When zeta-V2O5 (space group C2/m) is calculated with r2SCAN, the phonon contribution to the entropy (T = 100 K) is 29.4 J/(mol K), the phonon contribution to the entropy (T = 200 K) is 80.5 J/(mol K), the phonon contribution to the entropy (T = 298 K) is 125.3 J/(mol K), the phonon contribution to the entropy (T = 600 K) is 224.7 J/(mol K) and the phonon contribution to the entropy (T = 1000 K) is 307.3 J/(mol K). As measured, V2O5 (Pmmn) has a standard entropy of 131 J/(mol K) (298 K).

When Bi6WO12 (bismuth tungsten oxide) (space group R-3, no. 148) is calculated with r²SCAN+rVV10, the phonon contribution to the entropy (T = 50 K) is 65 J/(mol K), the phonon contribution to the entropy (T = 100 K) is 177 J/(mol K), the phonon contribution to the entropy (T = 200 K) is 370 J/(mol K), the phonon contribution to the entropy (T = 298 K) is 519 J/(mol K), the phonon contribution to the entropy (T = 600 K) is 817 J/(mol K) and the phonon contribution to the entropy (T = 1000 K) is 1053 J/(mol K).

We ran r2SCAN on Mg3MoO6 (magnesium molybdenum oxide) (space group R3, no. 146) and found that its phonon contribution to the entropy (T = 50 K) is 4 J/(mol K), its phonon contribution to the entropy (T = 100 K) is 26 J/(mol K), its phonon contribution to the entropy (T = 200 K) is 93 J/(mol K), its phonon contribution to the entropy (T = 298 K) is 157 J/(mol K), its phonon contribution to the entropy (T = 600 K) is 304 J/(mol K) and its phonon contribution to the entropy (T = 1000 K) is 424 J/(mol K).

We ran r²SCAN+rVV10 on BaAg2GeSeS3 (space group P1) and found that its phonon contribution to the entropy (T = 50 K) is 58.4 J/(mol K), its phonon contribution to the entropy (T = 100 K) is 132.8 J/(mol K), its phonon contribution to the entropy (T = 200 K) is 240.0 J/(mol K), its phonon contribution to the entropy (T = 298 K) is 312.0 J/(mol K), its phonon contribution to the entropy (T = 600 K) is 446.4 J/(mol K) and its phonon contribution to the entropy (T = 1000 K) is 547.2 J/(mol K).

We ran r²SCAN+rVV10 on CsYZnTe3 (cesium yttrium zinc telluride) (space group Cmcm, no. 63) and found that its phonon contribution to the entropy (T = 50 K) is 55.8 J/(mol K), its phonon contribution to the entropy (T = 100 K) is 128.4 J/(mol K), its phonon contribution to the entropy (T = 200 K) is 221.4 J/(mol K), its phonon contribution to the entropy (T = 298 K) is 279.0 J/(mol K), its phonon contribution to the entropy (T = 600 K) is 382.2 J/(mol K) and its phonon contribution to the entropy (T = 1000 K) is 458.4 J/(mol K).

When K2NiF4-type Cs2CdCl4 is calculated with r²SCAN+rVV10, the phonon contribution to the entropy (T = 50 K) is 65.1 J/(mol K), the phonon contribution to the entropy (T = 100 K) is 147.0 J/(mol K), the phonon contribution to the entropy (T = 200 K) is 253.4 J/(mol K), the phonon contribution to the entropy (T = 298 K) is 319.9 J/(mol K), the phonon contribution to the entropy (T = 600 K) is 439.6 J/(mol K) and the phonon contribution to the entropy (T = 1000 K) is 528.5 J/(mol K).

We ran r2SCAN on BaP3 (barium phosphide) (space group C2/m, no. 12) and found that its phonon contribution to the entropy (T = 50 K) is 15.2 J/(mol K), its phonon contribution to the entropy (T = 100 K) is 42.0 J/(mol K), its phonon contribution to the entropy (T = 200 K) is 87.6 J/(mol K), its phonon contribution to the entropy (T = 298 K) is 121.2 J/(mol K), its phonon contribution to the entropy (T = 600 K) is 186.8 J/(mol K) and its phonon contribution to the entropy (T = 1000 K) is 236.8 J/(mol K).

When Lu2(SO4)3 (space group R-3c) is calculated with r2SCAN, the phonon contribution to the entropy (T = 50 K) is 53 J/(mol K), the phonon contribution to the entropy (T = 100 K) is 129 J/(mol K), the phonon contribution to the entropy (T = 200 K) is 257 J/(mol K), the phonon contribution to the entropy (T = 298 K) is 355 J/(mol K), the phonon contribution to the entropy (T = 600 K) is 580 J/(mol K) and the phonon contribution to the entropy (T = 1000 K) is 775 J/(mol K).

When ordered WSe1.5S0.5 (space group P-6m2, no. 187) is calculated with r²SCAN+rVV10, the phonon contribution to the entropy (T = 50 K) is 6.9 J/(mol K), the phonon contribution to the entropy (T = 100 K) is 24.6 J/(mol K), the phonon contribution to the entropy (T = 200 K) is 59.4 J/(mol K), the phonon contribution to the entropy (T = 298 K) is 85.2 J/(mol K), the phonon contribution to the entropy (T = 600 K) is 135.0 J/(mol K) and the phonon contribution to the entropy (T = 1000 K) is 172.5 J/(mol K).

We ran r2SCAN on Rb2Zr(IO3)6 (space group R-3, no. 148) and found that its phonon contribution to the entropy (T = 50 K) is 92 J/(mol K), its phonon contribution to the entropy (T = 100 K) is 246 J/(mol K), its phonon contribution to the entropy (T = 200 K) is 505 J/(mol K), its phonon contribution to the entropy (T = 298 K) is 699 J/(mol K), its phonon contribution to the entropy (T = 600 K) is 1107 J/(mol K) and its phonon contribution to the entropy (T = 1000 K) is 1436 J/(mol K).

When CsErZnTe3 (cesium erbium zinc telluride) (space group Cmcm, no. 63) is calculated with r²SCAN+rVV10, the phonon contribution to the entropy (T = 50 K) is 58.8 J/(mol K), the phonon contribution to the entropy (T = 100 K) is 132.6 J/(mol K), the phonon contribution to the entropy (T = 200 K) is 226.8 J/(mol K), the phonon contribution to the entropy (T = 298 K) is 285.0 J/(mol K), the phonon contribution to the entropy (T = 600 K) is 388.2 J/(mol K) and the phonon contribution to the entropy (T = 1000 K) is 464.4 J/(mol K).

When ZnAl2SeS3 (space group P1, no. 1) is calculated with r2SCAN, the phonon contribution to the entropy (T = 50 K) is 16.8 J/(mol K), the phonon contribution to the entropy (T = 100 K) is 55.3 J/(mol K), the phonon contribution to the entropy (T = 200 K) is 128.8 J/(mol K), the phonon contribution to the entropy (T = 298 K) is 185.5 J/(mol K), the phonon contribution to the entropy (T = 600 K) is 298.2 J/(mol K) and the phonon contribution to the entropy (T = 1000 K) is 385.7 J/(mol K).

We ran r²SCAN+U on BiFe(BO3)2 (space group R-3) and found that its phonon contribution to the entropy (T = 50 K) is 13 J/(mol K), its phonon contribution to the entropy (T = 100 K) is 46 J/(mol K), its phonon contribution to the entropy (T = 200 K) is 115 J/(mol K), its phonon contribution to the entropy (T = 298 K) is 173 J/(mol K), its phonon contribution to the entropy (T = 600 K) is 306 J/(mol K) and its phonon contribution to the entropy (T = 1000 K) is 421 J/(mol K).

When η-Ti4Cu2O is calculated with r2SCAN, the phonon contribution to the entropy (T = 50 K) is 7.0 J/(mol K), the phonon contribution to the entropy (T = 100 K) is 39.9 J/(mol K), the phonon contribution to the entropy (T = 200 K) is 114.1 J/(mol K), the phonon contribution to the entropy (T = 298 K) is 171.5 J/(mol K), the phonon contribution to the entropy (T = 600 K) is 285.6 J/(mol K) and the phonon contribution to the entropy (T = 1000 K) is 373.1 J/(mol K).

We ran r2SCAN on ordered Sr0.2Ca0.8O (space group C2/m, no. 12) and found that its phonon contribution to the entropy (T = 50 K) is 1.4 J/(mol K), its phonon contribution to the entropy (T = 100 K) is 8.4 J/(mol K), its phonon contribution to the entropy (T = 200 K) is 27.4 J/(mol K), its phonon contribution to the entropy (T = 298 K) is 43.0 J/(mol K), its phonon contribution to the entropy (T = 600 K) is 75.0 J/(mol K) and its phonon contribution to the entropy (T = 1000 K) is 100.0 J/(mol K).

We ran r2SCAN on LuCoGa5 intermetallic (space group P4/mmm, no. 123) and found that its phonon contribution to the entropy (T = 50 K) is 23.8 J/(mol K), its phonon contribution to the entropy (T = 100 K) is 83.3 J/(mol K), its phonon contribution to the entropy (T = 200 K) is 179.9 J/(mol K), its phonon contribution to the entropy (T = 298 K) is 244.3 J/(mol K), its phonon contribution to the entropy (T = 600 K) is 363.3 J/(mol K) and its phonon contribution to the entropy (T = 1000 K) is 451.5 J/(mol K).

We ran r2SCAN on MnCu7 (space group Fm-3m) and found that its phonon contribution to the entropy (T = 50 K) is 18.4 J/(mol K), its phonon contribution to the entropy (T = 100 K) is 78.4 J/(mol K), its phonon contribution to the entropy (T = 200 K) is 185.6 J/(mol K), its phonon contribution to the entropy (T = 298 K) is 258.4 J/(mol K), its phonon contribution to the entropy (T = 600 K) is 393.6 J/(mol K) and its phonon contribution to the entropy (T = 1000 K) is 494.4 J/(mol K).

When ordered NbTe0.5S1.5 (space group Pm, no. 6) is calculated with r²SCAN+rVV10, the phonon contribution to the entropy (T = 50 K) is 7.8 J/(mol K), the phonon contribution to the entropy (T = 100 K) is 25.2 J/(mol K), the phonon contribution to the entropy (T = 200 K) is 59.4 J/(mol K), the phonon contribution to the entropy (T = 298 K) is 84.9 J/(mol K), the phonon contribution to the entropy (T = 600 K) is 134.1 J/(mol K) and the phonon contribution to the entropy (T = 1000 K) is 171.9 J/(mol K).

When VMn (space group Pm-3m) is calculated with r2SCAN, the phonon contribution to the entropy (T = 50 K) is 1.6 J/(mol K), the phonon contribution to the entropy (T = 100 K) is 10.8 J/(mol K), the phonon contribution to the entropy (T = 200 K) is 33.6 J/(mol K), the phonon contribution to the entropy (T = 298 K) is 50.8 J/(mol K), the phonon contribution to the entropy (T = 600 K) is 83.8 J/(mol K) and the phonon contribution to the entropy (T = 1000 K) is 109.0 J/(mol K).

We ran r2SCAN on Sn2O(CN2) (space group Pccn, no. 56) and found that its phonon contribution to the entropy (T = 50 K) is 21.0 J/(mol K), its phonon contribution to the entropy (T = 100 K) is 54.0 J/(mol K), its phonon contribution to the entropy (T = 200 K) is 109.2 J/(mol K), its phonon contribution to the entropy (T = 298 K) is 151.2 J/(mol K), its phonon contribution to the entropy (T = 600 K) is 237.0 J/(mol K) and its phonon contribution to the entropy (T = 1000 K) is 306.6 J/(mol K).

When VF5 (vanadium fluoride) (space group Pnma, no. 62) is calculated with r²SCAN+rVV10, the phonon contribution to the entropy (T = 50 K) is 20.4 J/(mol K), the phonon contribution to the entropy (T = 100 K) is 50.4 J/(mol K), the phonon contribution to the entropy (T = 200 K) is 104.4 J/(mol K), the phonon contribution to the entropy (T = 298 K) is 146.4 J/(mol K), the phonon contribution to the entropy (T = 600 K) is 236.4 J/(mol K) and the phonon contribution to the entropy (T = 1000 K) is 309.0 J/(mol K).

We ran r²SCAN+rVV10 on CaSeO4·2H2O (space group C2/c) and found that its phonon contribution to the entropy (T = 50 K) is 17 J/(mol K), its phonon contribution to the entropy (T = 100 K) is 56 J/(mol K), its phonon contribution to the entropy (T = 200 K) is 134 J/(mol K), its phonon contribution to the entropy (T = 298 K) is 200 J/(mol K), its phonon contribution to the entropy (T = 600 K) is 346 J/(mol K) and its phonon contribution to the entropy (T = 1000 K) is 470 J/(mol K). When it is measured, the standard entropy is 53 cal/(mol K) for CaSeO4(H2O)2 (298 K).

When SrTe2F10 (space group C2/c, no. 15) is calculated with r²SCAN+rVV10, the phonon contribution to the entropy (T = 50 K) is 43 J/(mol K), the phonon contribution to the entropy (T = 100 K) is 120 J/(mol K), the phonon contribution to the entropy (T = 200 K) is 254 J/(mol K), the phonon contribution to the entropy (T = 298 K) is 356 J/(mol K), the phonon contribution to the entropy (T = 600 K) is 563 J/(mol K) and the phonon contribution to the entropy (T = 1000 K) is 724 J/(mol K).

We ran r2SCAN on AlSiCN (space group P3m1, no. 156) and found that its phonon contribution to the entropy (T = 50 K) is 0.4 J/(mol K), its phonon contribution to the entropy (T = 100 K) is 3.6 J/(mol K), its phonon contribution to the entropy (T = 200 K) is 18.0 J/(mol K), its phonon contribution to the entropy (T = 298 K) is 36.4 J/(mol K), its phonon contribution to the entropy (T = 600 K) is 86.8 J/(mol K) and its phonon contribution to the entropy (T = 1000 K) is 132.8 J/(mol K).

We ran r2SCAN on Na2PdCl4 (sodium palladium chloride) (space group P4/ncc, no. 130) and found that its phonon contribution to the entropy (T = 50 K) is 34.3 J/(mol K), its phonon contribution to the entropy (T = 100 K) is 93.1 J/(mol K), its phonon contribution to the entropy (T = 200 K) is 186.2 J/(mol K), its phonon contribution to the entropy (T = 298 K) is 249.9 J/(mol K), its phonon contribution to the entropy (T = 600 K) is 367.5 J/(mol K) and its phonon contribution to the entropy (T = 1000 K) is 455.7 J/(mol K).

We ran r²SCAN+U on Zn2Fe3VO8 (space group C2/m) and found that its phonon contribution to the entropy (T = 50 K) is 11 J/(mol K), its phonon contribution to the entropy (T = 100 K) is 52 J/(mol K), its phonon contribution to the entropy (T = 200 K) is 158 J/(mol K), its phonon contribution to the entropy (T = 298 K) is 255 J/(mol K), its phonon contribution to the entropy (T = 600 K) is 466 J/(mol K) and its phonon contribution to the entropy (T = 1000 K) is 637 J/(mol K).

We ran r²SCAN+rVV10 on Sr4Te3Se (space group P2/c) and found that its phonon contribution to the entropy (T = 50 K) is 56.8 J/(mol K), its phonon contribution to the entropy (T = 100 K) is 152.0 J/(mol K), its phonon contribution to the entropy (T = 200 K) is 276.8 J/(mol K), its phonon contribution to the entropy (T = 298 K) is 353.6 J/(mol K), its phonon contribution to the entropy (T = 600 K) is 492.0 J/(mol K) and its phonon contribution to the entropy (T = 1000 K) is 593.6 J/(mol K).

We ran r2SCAN on SrMg2(PO4)2 (space group P-3, no. 147) and found that its phonon contribution to the entropy (T = 50 K) is 22 J/(mol K), its phonon contribution to the entropy (T = 100 K) is 70 J/(mol K), its phonon contribution to the entropy (T = 200 K) is 160 J/(mol K), its phonon contribution to the entropy (T = 298 K) is 237 J/(mol K), its phonon contribution to the entropy (T = 600 K) is 412 J/(mol K) and its phonon contribution to the entropy (T = 1000 K) is 563 J/(mol K).

We ran r2SCAN on monoclinic PrAl3(BO3)4 and found that its phonon contribution to the entropy (T = 50 K) is 8 J/(mol K), its phonon contribution to the entropy (T = 100 K) is 42 J/(mol K), its phonon contribution to the entropy (T = 200 K) is 138 J/(mol K), its phonon contribution to the entropy (T = 298 K) is 238 J/(mol K), its phonon contribution to the entropy (T = 600 K) is 488 J/(mol K) and its phonon contribution to the entropy (T = 1000 K) is 714 J/(mol K).

We ran r2SCAN on PrZnSbO (space group P4/nmm, no. 129) and found that its phonon contribution to the entropy (T = 50 K) is 20.0 J/(mol K), its phonon contribution to the entropy (T = 100 K) is 54.0 J/(mol K), its phonon contribution to the entropy (T = 200 K) is 105.2 J/(mol K), its phonon contribution to the entropy (T = 298 K) is 140.0 J/(mol K), its phonon contribution to the entropy (T = 600 K) is 206.8 J/(mol K) and its phonon contribution to the entropy (T = 1000 K) is 256.8 J/(mol K).

When ZnO (space group P3m1) is calculated with r2SCAN, the phonon contribution to the entropy (T = 50 K) is 3.6 J/(mol K), the phonon contribution to the entropy (T = 100 K) is 12.4 J/(mol K), the phonon contribution to the entropy (T = 200 K) is 29.6 J/(mol K), the phonon contribution to the entropy (T = 298 K) is 44.2 J/(mol K), the phonon contribution to the entropy (T = 600 K) is 75.0 J/(mol K) and the phonon contribution to the entropy (T = 1000 K) is 99.4 J/(mol K). As measured, ZnO (hexagonal, P63mc) has a standard entropy of 44 J/(mol K).

We ran r2SCAN on Cm6HfO12 (space group R-3) and found that its phonon contribution to the entropy (T = 50 K) is 0.30 k_B per atom, its phonon contribution to the entropy (T = 100 K) is 0.93 k_B per atom, its phonon contribution to the entropy (T = 200 K) is 2.13 k_B per atom, its phonon contribution to the entropy (T = 298 K) is 3.08 k_B per atom, its phonon contribution to the entropy (T = 600 K) is 4.99 k_B per atom and its phonon contribution to the entropy (T = 1000 K) is 6.48 k_B per atom.